Calculated properties

crystal; space group; system; functional; result; expt.
TiMoSn; #62; element: Sn; a learned potential, harmonic, on a structure that the potential relaxed and DFT didn't; "ratio of the lowest phonon gap's upper edge to its lower (1 if there is no gap) by a learned potential 1; zero-point energy by a learned potential 33.2 meV per atom; vibrational entropy at 298 K by a learned potential 93.6 J/(mol K); mean frequency of Sn's vibrations by a learned potential 150 cm⁻¹; root-mean-square displacement of Sn along one axis at 298 K by a learned potential 0.070 Å"; -
cubic ZnSe; -; -; PBEsol, quasi-harmonic to first order, at constant pressure; heat capacity at constant pressure at 300 K by PBEsol 47.6 J/(mol K); heat capacity = 49 J/(mol K) (polycrystal, CVD)